ZnTe [F-43m], (100) surface, ending in half a plane of Zn over Te by r2SCAN+rVV10 → tensile surface stress averaged over directions -0.1 N/m